Simulation summary

Q: What does HSE12s give for VCsTe<sub>2</sub> [C2/c]?
A: The total magnetic moment per formula unit is 2.0 μB.